DFT results

Cs2CuInCl6 (space group R3m) by rev-vdW-DF2 → density 3.80 g/cm^3
cubic BeZn₃Te₄ (space group P4̄3m) by DFT (PBEsol) → density 5.625 g/cm^3, average nearest-neighbour interatomic distance 2.522 Å, lattice parameter along the a axis 5.956 Å, mean nearest-neighbour (NN) distance of zinc for a coordination number of 4 2.620 Å, mean nearest-neighbour (NN) distance of beryllium for a coordination number of 4 2.464 Å
orthorhombic gadolinium oxide hydroxide (GdO(OH)) (space group Pmn2₁) by r2SCAN meta-GGA → density 6.93 g/cm^3, energy above the convex hull of competing phases 33 meV atom⁻¹, cohesive energy per atom 5.76 eV atom⁻¹
rhombohedral PbOs₂O₆ (space group R3̄m) by r2SCAN meta-GGA → density 10.06 g/cm^3, energy above the convex hull of competing phases -20 meV atom⁻¹, cohesive energy per atom 5.22 eV atom⁻¹
hexagonal LiRhN (space group P6̄m2) by DFT (PBEsol) → density 5.85 g/cm^3, DOS at the Fermi level 0.46 per eV per atom
trigonal LiYCu₂P₂ (space group P3̄m1) by r2SCAN meta-GGA → density 5.27 g/cm^3, energy above the convex hull of competing phases -29 meV atom⁻¹, cohesive energy per atom 4.28 eV atom⁻¹, DOS at the Fermi level 0.05 per eV per atom
RbNaZn2P2 (space group P-3m1) by LAK → density 3.57 g/cm^3, energy above the convex hull of competing phases -1 meV atom⁻¹
monoclinic Cs₂AgAlC₆ (space group Cm) by r2SCAN meta-GGA → density 2.98 g/cm^3, cohesive energy per atom 5.03 eV atom⁻¹